CsPrGaPS2 in C2/m / r²SCAN+rVV10 / conventional cell volume (Z = 4) 714.2 Å³ / volume per atom 29.76 Å³
Ca5Pd in P-62m / SCAN+rVV10 / volume of the unit cell 198.1 Å³ / number of formula units Z 1
K2AgPdF6 in I4/m / r2SCAN meta-GGA / unit-cell volume 312.6 Å³ / number of atoms in the cell 20 / volume per atom 15.63 Å³
WMoSi4 in Cmmm / DFT (PBE) / unit-cell volume (12 atoms) 163.6 Å³
NaCl-type LaSe / r²SCAN0 / volume of the unit cell 225.4 Å³ / number of formula units Z 4 / volume per atom 28.18 Å³
CoZn2In in P-421m / r2SCAN meta-GGA / volume of the conventional unit cell (16 atoms) 269.8 Å³ / volume per atom 16.86 Å³
LiAgAl2Te3Se in Cm / PET-OMat-S (machine-learned potential) / cell volume V (Z = 2) 464.3 Å³
Sm2HgO4 in C2/m / r2SCAN meta-GGA / cell volume V 447.4 Å³ / number of formula units Z 4
SrAu2Ge2 in I4/mmm / DFT (PBE) / conventional cell volume (Z = 2) 221.5 Å³
ScAlO3 in R-3 / r2SCAN meta-GGA / cell volume (hexagonal axes) 302.1 Å³ / number of atoms in the cell 30
La2Ag2O5 in C2/m / SevenNet-0 (machine-learned potential) / cell volume (18 atoms) 281.4 Å³ / volume per atom 15.64 Å³
Sn in Pm-3m / DFT (PBEsol) / unit cell volume (1 atom) 27.93 Å³
BaIn2O4 in P21/m / DFT (PBEsol) / unit cell volume 218.3 Å³ / number of formula units Z 2 / volume per atom 15.59 Å³
Nb3WSi2C6 in P3m1 / DFT (PBEsol) / volume of the unit cell (12 atoms) 149.9 Å³ / volume per atom 12.49 Å³
AlWO5 in P4/nmm / r²SCAN+rVV10 / volume of the conventional unit cell 176.0 Å³ / number of atoms in the cell 14 / volume per atom 12.57 Å³
Al4P3N in P-43m / DFT (PBEsol) / volume of the unit cell 138.9 Å³ / number of formula units Z 1